BaTa2As2O11 (R-3m), -2.4% biaxial strain in the (11-20) plane / HSE06 / calculated direct gap Eg,dir: 4.412 eV
SrV3O8 (C2/m), (110) surface, 4.7 Å film / SOGGA / surface EA: 5.3 eV
Ni(C2H8N2)(C2O4) (C2/m) / r2SCAN+rVV10 / maximum local spin magnetic moment μ_spin within a sphere: 1.64 μB
Sr2Rh3Ir (R-3m) / r2SCAN / reflectivity at 450 nm: 57 % / reflectivity at 550 nm: 70 % / reflectivity at 633 nm: 70 % / reflectivity at 650 nm: 70 %
glassy Si0.58Al0.3Zr0.12O1.023N0.551 / r2SCAN+rVV10 (remark: a learned potential made the glass) / mass density: 3.24 g/cm³
Li6AsSb (P-6m2) / PBEsol / elastic Debye temperature θD: 389.8 K
LaPuPd2As2O2 (P4mm) / r2SCAN / avg. Bader charge (La): 1.99 e / avg. Bader charge (Pu): 1.97 e / avg. Bader charge (Pd): -0.25 e / avg. Bader charge (As): -0.39 e / avg. Bader charge (O): -1.34 e
cristobalite-type boron arsenate (I-4), native arsenic interstitial (As_i), in the growth that favours it most / r2SCAN with HSE06 band edges / defect formation energy ΔHD,q (q = -1, EF = EV): 8.99 eV